At the HSE06 level, C4H14CdCl4N2 (P21/c) shows a calculated electronic band gap of 4.89 eV.
At the r2SCAN level, Eu3Pt2 (R-3) shows a net magnetic moment μ of 4.26 μB per atom.